DFT results

r2SCAN shifted to the HSE06 gap gives Ca$_{2}$BiIrO$_{6}$ in R$\bar{3}$, No. 148 a refractive index n (λ → ∞) of 3.40, an electronic contribution to the dielectric constant of 11.6, an index of refraction at 589 nm of 2.12, a static electronic birefringence of 0.359, a birefringence at a wavelength of 589 nm of 0.030 and a lowest photon energy with direct absorption coefficient α$_{dir}$ ≥ 1 μm⁻¹ of 1.33 eV.
r2SCAN+rVV10 gives Mg$_{3}$HgTe$_{4}$ in P$\bar{4}$3m, No. 215 (remark: without LO-TO splitting) an ω$_{max}$(Γ) of 270 cm^-1.
hybrid DFT (HSE06) gives M'-GdTaO$_{4}$ a calculated minimum direct band gap of 6.12 eV and a calculated SOC-corrected band gap of 5.63 eV.
DFT (r2SCAN) predicts that α-B in R-3m has an in-plane (ab) electron effective mass of 0.61 m_e and an electron effective mass along c of 1.5 m_e. Experiment gives B (β-rhombohedral, R-3m) an electron mass of 4.5 m_e.